Calculated properties

r2SCAN+rVV10, quasi-harmonic to first order gives rock salt ytterbium telluride a direction-averaged linear expansion coefficient αL(300 K) computed with the r2SCAN functional of 14.3 ×10⁻⁶ K⁻¹, an average linear thermal expansion coefficient from 300 to 1000 K calculated with r2SCAN of 14.2 ×10⁻⁶ K⁻¹, a Grüneisen γ (300 K, r²SCAN) of 1.41 and a (∂P/∂T)_V at 300 K (r2SCAN) of 1.93 MPa/K. r2SCAN, quasi-harmonic to first order gives LiCuIn2S4 [I-4] a direction-averaged linear expansion coefficient αL(300 K) computed with the r2SCAN functional of 9.1 ×10⁻⁶ K⁻¹, an average linear thermal expansion coefficient from 300 to 1000 K calculated with r2SCAN of 10.3 ×10⁻⁶ K⁻¹, a Grüneisen γ (300 K, r²SCAN) of 0.87, an αa (300 K, r2SCAN) of 10.3 ×10⁻⁶ K⁻¹, a coefficient of thermal expansion αb in the b direction at 300 K calculated with r2SCAN of 10.3 ×10⁻⁶ K⁻¹ and a thermal expansion coefficient along the c axis at 300 K calculated with r2SCAN of 6.8 ×10⁻⁶ K⁻¹. r2SCAN, quasi-harmonic to first order gives fergusonite neodymium niobate a direction-averaged linear expansion coefficient αL(300 K) computed with the r2SCAN functional of 15.7 ×10⁻⁶ K⁻¹, an average linear thermal expansion coefficient from 300 to 1000 K calculated with r2SCAN of 16.8 ×10⁻⁶ K⁻¹, a Grüneisen γ (300 K, r²SCAN) of 2.02 and a (∂P/∂T)_V at 300 K (r2SCAN) of 4.77 MPa/K. When it is measured, the linear thermal expansion coefficient is 10.3 10⁻⁶/K (fergusonite, dilatometry). r2SCAN, quasi-harmonic to first order gives BeAl2S4 [I-42m, No. 121] a direction-averaged linear expansion coefficient αL(300 K) computed with the r2SCAN functional of 5.7 ×10⁻⁶ K⁻¹, an average linear thermal expansion coefficient from 300 to 1000 K calculated with r2SCAN of 7.0 ×10⁻⁶ K⁻¹ and a Grüneisen γ (300 K, r²SCAN) of 0.61.